Computed values

crystal  symmetry  method  remark  result
C13H15ClO  P-1  r2SCAN+rVV10 shifted to the HSE06 gap  -  calculated E_onset − Eg 0.01 eV; absorption threshold for vertical transitions at α = 10 μm⁻¹ 3.52 eV; linear absorption coefficient (direct transitions, 589 nm) 0.00 per μm; maximum theoretical PV efficiency for a 0.5-micrometer-thick absorber (direct absorption only) 1.2 %
Pr4O4Se3  Amm2  r2SCAN shifted to the HSE06 gap  4f levels left out  calculated E_onset − Eg 0.16 eV; absorption threshold for vertical transitions at α = 10 μm⁻¹ 2.49 eV; linear absorption coefficient (direct transitions, 589 nm) 0.00 per μm; maximum theoretical PV efficiency for a 0.5-micrometer-thick absorber (direct absorption only) 13.8 %
SnAt₂  P6₃mc, #186  r2SCAN+rVV10 shifted to the HSE06 gap  -  calculated E_onset − Eg 0.39 eV; absorption threshold for vertical transitions at α = 10 μm⁻¹ 2.49 eV; linear absorption coefficient (direct transitions, 589 nm) 1.6 per μm; maximum theoretical PV efficiency for a 0.5-micrometer-thick absorber (direct absorption only) 22.5 %
SnNSe  P2₁/c, #14  r2SCAN+rVV10 shifted to the HSE06 gap  -  calculated E_onset − Eg 0.03 eV; absorption threshold for vertical transitions at α = 10 μm⁻¹ 1.95 eV; maximum theoretical PV efficiency for a 0.5-micrometer-thick absorber (direct absorption only) 31.2 %
TaCu₃Po₂Se₂  Cmm2, #35  r2SCAN shifted to the HSE06 gap + SOC  -  calculated E_onset − Eg 0.67 eV; absorption threshold for vertical transitions at α = 10 μm⁻¹ 2.31 eV; linear absorption coefficient (direct transitions, 589 nm) 3.8 per μm; maximum theoretical PV efficiency for a 0.5-micrometer-thick absorber (direct absorption only) 13.8 %
Sn₂Se₃  Pnma, #62  r2SCAN+rVV10 shifted to the HSE06 gap  -  calculated E_onset − Eg 0.29 eV; absorption threshold for vertical transitions at α = 10 μm⁻¹ 1.97 eV; linear absorption coefficient (direct transitions, 589 nm) 22 per μm; maximum theoretical PV efficiency for a 0.5-micrometer-thick absorber (direct absorption only) 23.2 %
AgRuO₃  R-3, #148  r2SCAN shifted to the HSE06 gap  -  calculated E_onset − Eg 0.01 eV; absorption threshold for vertical transitions at α = 10 μm⁻¹ 1.64 eV; linear absorption coefficient (direct transitions, 589 nm) 17 per μm; maximum theoretical PV efficiency for a 0.5-micrometer-thick absorber (direct absorption only) 30.0 %
ZnMnSnO₄  Imma, #74  r2SCAN+U shifted to the HSE06 gap  -  calculated E_onset − Eg 1.36 eV; absorption threshold for vertical transitions at α = 10 μm⁻¹ 4.08 eV; linear absorption coefficient (direct transitions, 589 nm) 0.68 per μm; maximum theoretical PV efficiency for a 0.5-micrometer-thick absorber (direct absorption only) 12.7 %
BaLuCo₄O₇  Pna2₁, #33  r2SCAN+U shifted to the HSE06 gap  -  calculated E_onset − Eg 0.02 eV; absorption threshold for vertical transitions at α = 10 μm⁻¹ 2.00 eV; linear absorption coefficient (direct transitions, 589 nm) 5.7 per μm; maximum theoretical PV efficiency for a 0.5-micrometer-thick absorber (direct absorption only) 21.9 %
Mg2VWO6  P1  r2SCAN+U shifted to the HSE06 gap  -  calculated E_onset − Eg 0.14 eV; absorption threshold for vertical transitions at α = 10 μm⁻¹ 2.10 eV; linear absorption coefficient (direct transitions, 589 nm) 10 per μm; maximum theoretical PV efficiency for a 0.5-micrometer-thick absorber (direct absorption only) 27.8 %
MoBrCl₃  P-1, #2  r2SCAN+U+rVV10 shifted to the HSE06 gap  -  calculated E_onset − Eg 0.20 eV; absorption threshold for vertical transitions at α = 10 μm⁻¹ 2.15 eV; linear absorption coefficient (direct transitions, 589 nm) 7.6 per μm; maximum theoretical PV efficiency for a 0.5-micrometer-thick absorber (direct absorption only) 24.3 %
Mg₂UMoO₆  R3, #146  r2SCAN+U shifted to the HSE06 gap  -  calculated E_onset − Eg 0.09 eV; absorption threshold for vertical transitions at α = 10 μm⁻¹ 2.80 eV; linear absorption coefficient (direct transitions, 589 nm) 0.00 per μm; maximum theoretical PV efficiency for a 0.5-micrometer-thick absorber (direct absorption only) 9.0 %